r2SCAN+rVV10 and r2SCAN predicts that K₂CuBr₃ [Pnma, no. 62] has an electron Frohlich coupling of 2.19, an electron polaron binding of 46 meV, an electron polaron mass of 0.53 m_e and a mean longitudinal polar phonon of 20 meV.
r2SCAN predicts that Hf₂Zn₃Ga₃ [Pmmm, no. 47] has a mean Bader charge (Hf) of 1.32 e, a mean Bader charge (Zn) of -0.34 e and a mean Bader charge (Ga) of -0.54 e.
r2SCAN+rVV10 shifted to the HSE06 gap gives BiCmI₆ [C2, no. 5] an onset of direct absorption at 1 per μm of 3.70 eV, a computed onset above band gap of 0.29 eV, an onset of direct absorption at 10 per μm of 3.91 eV, a direct absorption at 589 nm of 0.00 per μm and an efficiency of an ideal solar cell 0.5 μm thick by direct absorption of 0.5 %.
HSE06 predicts that potassium dioxide [C2/c, no. 15] has a sizes of the largest moments within atomic spheres (O) of 0.32 μB.
r2SCAN with HSE06 band edges predicts that La_{Ba} in Ba₂Ge [Pnma, no. 62] (4c (0.15, 0.25, 0.58)) (remark: further charges may be stable) has a transition level above valence band (+1/0) of 0.31 eV and a transition level below conduction band (+1/0) of 0.00 eV.
r2SCAN predicts that Cd2Ge3O8 [C2/m] has an elastic constant (C44) of 83.0 GPa, an elastic constant (C55) of 58.0 GPa, an elastic constant (C66) of 26.3 GPa, an elastic constant (C15) of 8.9 GPa, an elastic constant (C25) of -5.0 GPa and an elastic constant (C35) of -47.9 GPa.
r2SCAN with the coupling to phonons gives BiThTe [P4/nmm, no. 129] a Sommerfeld coefficient γ in r2SCAN of 4.26 mJ/(mol K²).
r2SCAN gives FeNi₂Al₃ [P4/mmm, no. 123] an elastic constant (C11) of 244 GPa, an elastic constant (C12) of 133 GPa, an elastic constant (C13) of 106 GPa, an elastic constant (C33) of 243 GPa, an elastic constant (C44) of 133 GPa and an elastic constant (C66) of 143 GPa.
r2SCAN predicts that Li2AsHS4 [Pmn21] has a mean electron effective mass of 0.89 electron masses.
r2SCAN gives Sr2MnPt4Sb3 [P-4m2] a largest spin moment within a sphere of 4.15 μB.
r2SCAN+rVV10 shifted to the HSE06 gap predicts that GaHSe [Cm, no. 8] has a refractive index at 589 nm (at 3° from c) of 2.42, a refractive index at 589 nm (along b) of 2.56 and a refractive index at 589 nm (nearly perpendicular to the bc plane) of 2.57.
r2SCAN+rVV10 predicts that Cu₂ZnSnO₄ [P2/c, no. 13] has a computed least direct gap of 0.83 eV.
r2SCAN, quasi-harmonic to first order predicts that CaAs₂O₆ [P-31m, no. 162] has a mean linear thermal expansion at 300 K by r2SCAN of 6.33 10⁻⁶/K, a mean linear thermal expansion from 300 to 1000 K by r2SCAN of 7.9 10⁻⁶/K, a mean Grüneisen parameter at 300 K by r2SCAN of 0.90, a thermal pressure coefficient at 300 K by r2SCAN of 2.23 MPa/K, a thermal expansion along a at 300 K by r2SCAN of 5.4 10⁻⁶/K and a thermal expansion along b at 300 K by r2SCAN of 5.4 10⁻⁶/K.
r2SCAN gives Fr₃AlF₆ [Fm-3m, no. 225] a volume of 21.0 Å³ per atom.
r2SCAN+U+rVV10 gives HoCrBr₆ [C2, no. 5] a formation energy of -1.54 eV per atom.
r2SCAN+rVV10 predicts that Si₀.₈₉Y₀.₁₁O₁.₉₄ glass (remark: a learned potential made the glass; the cells have voids) has a harmonic heat capacity (500 K) of 0.885 J/(g K) and a harmonic heat capacity (600 K) of 0.941 J/(g K).
r2SCAN gives PaCoPN [P4/nmm, no. 129] a volume of 14.2 Å³ per atom.
r2SCAN predicts that NaLi₃Si₆ [Pnma, no. 62] has a bulk modulus of 54 GPa.
HSE06 predicts that Sc on Ce's site in ceria (CeO2) [Fm-3m] (remark: the host may rearrange around Sc_Ce(+2)) has a net spin moment (charge +2) of 3 μB.
HSE06 predicts that RbLi2AsSe4 [I-42m] has a computed band gap of 1.91 eV.
GW (G0W0 from r2SCAN) predicts that BaCaMgBi₂ [Cmc2₁, no. 36] has a computed band gap of 0.95 eV.
r2SCAN predicts that ScAg₈ [I4/mmm, no. 139] has a unscreened plasma energy of free electrons of 5.03 eV, a least unscreened plasma energy over polarisations of 4.84 eV, a lowest plasmon of 8.26 eV, a plasmonic quality −ε1/ε2 at 633 nm of 0.97, a sunlight absorbed by an opaque piece of 29 % and a daylight through a 10 nm film of 36 %.
r2SCAN predicts that Mg₂Pt₃Ga [R-3m, no. 166] (remark: metallic, and in good metals electrons carry most of the heat) has a bulk over shear modulus of 2.26, a longitudinal sound speed of 4.57 km/s, a transverse sound speed of 2.41 km/s, a mean sound speed of 2.70 km/s, a Debye temperature of 315 K and a minimum lattice thermal conductivity of 0.80 W/(m K).
r2SCAN gives PrNi₅Sn [P6₃/mmc, no. 194] a largest spin moment within a sphere without 4f moments of 0.55 μB.
HSE06 gives BaLa₂NiO₅ [Immm, no. 71] an electronic permittivity of 4.27, a refractive index of 2.07, a birefringence of 0.050, a reflectance below the gap of 0.121 and an electronic polarisability of 17.3 Å³ per formula unit.
rVV10 predicts that HfTiSe₂Te₂ [Pm, no. 6] (in the HfZrSe₂Te₂ lattice) has a lowest optical phonon at the zone centre (negative if imaginary) of 51.51 cm⁻¹.
r2SCAN predicts that Np₃HfZr₂N₆ [C2/m, no. 12] has a quadrupole coupling size (Zr) of 3.68 MHz and a highest NQR line (Zr) of 1.10 MHz.
r2SCAN predicts that Ce₂Zn₅Pb [Cmcm, no. 63] has a formation energy of -0.42 eV per atom.
r2SCAN gives Ca₂Rh₄InGe₃ [P-4m2, no. 115] a plasma frequency of 3.85 eV, a rms Fermi velocity of 4.96 ×10⁵ m/s, a resistivity times mean free path of 17.8 ×10⁻¹⁶ Ω m², a lowest plasma frequency of 3.27 eV, a highest plasma frequency of 4.11 eV and a resistivity times mean free path along best axis of 15.1 ×10⁻¹⁶ Ω m².
r2SCAN gives V_{Zr}⁰ in ZrTiN₂ [P4/mmm, no. 123] (μ_Zr at the Zr-rich limit) a unrelaxed formation energy of 4.43 eV and a change of net moment of 0.0 μB.
r2SCAN gives Zr₂NiPd [Amm2, no. 38] a shear modulus of 38.6 GPa, a Young's modulus of 107 GPa, a Poisson ratio of 0.38, a density of 8.08 g/cm³, a hydrostatic bulk modulus of 147 GPa and a universal anisotropy index of 3.2.
r2SCAN+rVV10 gives Ba₃CaSe₄ [Cmmm, no. 65] a rms displacement at 298 K (Ba, a) of 0.101 Å, a rms displacement at 298 K (Ba, b) of 0.102 Å, a rms displacement at 298 K (Ba, c) of 0.098 Å, a rms displacement at 298 K (Ca, a) of 0.112 Å, a rms displacement at 298 K (Ca, b) of 0.112 Å and a rms displacement at 298 K (Ca, c) of 0.119 Å.